Compound  Symmetry  observed  Functional  Remark  Formation energy per atom [eV/atom]
Os8V  I4/mmm, tetragonal  -  DFT-r2SCAN  -  0.07
CHf2N2Nb  P-3m1, trigonal  -  PET-OMat-S (machine-learned potential)  -  -1.29
Li2PdAu  P4/mmm  -  DFT-r2SCAN  -  -0.50
O6P4  Fd-3m, cubic  O6P4 (P21/m): formation enthalpy = -1593 kJ/mol, or -1.651 eV/atom (298 K, phosphorus reference state is red)  r²SCAN+D4  -  -1.61
BaO3S2  P-1, triclinic  -  r²SCAN+rVV10  -  -2.00
BeH4Mg  C222_1, orthorhombic  -  DFT-HSE06  -  -0.13
Zr3NiIr2Bi3  Imm2  -  DFT-PBEsol  -  -0.54
trigonal In2S3  -  In2S3 (I41/amd): formation enthalpy = -85 kcal/mol (298 K)  r²SCAN+rVV10  -  -0.74
RbNa2  Imma  -  DFT-PBEsol  -  0.03
CMoZr2  P6_3/mmc, hexagonal  -  WC  doubtful: it includes the strain energy of another functional's geometry  -0.26
Ba2IrO6Y  Fm-3m, cubic  -  DFT-r2SCAN  -  -2.63
ordered Nb0.5Ta0.5Mo  Fm-3m, cubic  -  DFT-PBEsol  -  -0.16
Cl6LuNaSr  R3, rhombohedral  -  DFT-PBE  -  -2.26
LuPt2Th  C2/m, monoclinic  -  DFT-r2SCAN  -  -1.35
BaCl4Li2  I-42m, tetragonal  -  r²SCAN+rVV10  -  -2.35
HfLaO6Sb  P6_322, hexagonal  -  DFT-r2SCAN  -  -2.94